First-principles data

When Fr2RhO3 (space group No. 63) is calculated with r2SCAN+rVV10, the Curie Weiss temperature is -5.2 K.
We ran r²SCAN on LaAuSi3 (space group No. 107) and found that its interband ε2 (3 eV) is 20 and its interband ε2 (5 eV) is 7.5.
We ran r2SCAN+rVV10 with HSE06 band edges on Ba vacancy in BaSc2Te4 (space group Pnma) (in the growth that favours it most) and found that its formation energy with Fermi level in mid gap is 0.18 eV.
We ran r2SCAN+rVV10 with HSE06 band edges on P4_12_12 SiO2(101)/R-3m Ca2PI(0001) and found that its valence offset (film less substrate) is -4.30 eV and its conduction offset (film less substrate) is 0.93 eV.